Calculated properties

Crystal & Symmetry & System & Method & Result \\
\hline
TbDyS2Cl2 & Pmm2 & - & r2SCAN+rVV10 & effective mass of electrons 0.77 m_0 \\
HfAu4Zn & F-43m & on the lattice of HfCu4Zn & DFT (LDA) & mean density of states in a window of roughly ±0.2 eV centred on E_F 0.209 states/eV per atom \\
WC on Ga2AsP(110) & - & - & DFT-r2SCAN & interfacial energy 2.19 J/m2 \\
Ca-Pt-In compound CaPtIn2 & Cmcm & - & DFT-r2SCAN & C44 35.7 GPa; C55 59.2 GPa; C66 28.9 GPa \\